DFT results

Q: What does r²SCAN+rVV10 give for Ag3Sn5Bi2 (space group P3m1)?
A: The unit cell volume (Z = 8) is 2366 Å³ and the volume per atom is 29.57 Å³.

Task: estimate the DFT (LDA) result for orthorhombic CaGeN₂ (space group Pna2₁).
Answer: unit cell volume 207.2 Å³, number of formula units Z 4 and volume per atom 12.95 Å³

Q: What does DFT-PBE give for Ti2TaVSi8 (space group C222)?
A: The unit cell volume (Z = 2) is 335.8 Å³.

Task: estimate the r²SCAN+U+rVV10 result for Pb2NiF6 (space group I4/mmm).
Answer: unit cell volume (Z = 2) 239.4 Å³ and volume per atom 13.30 Å³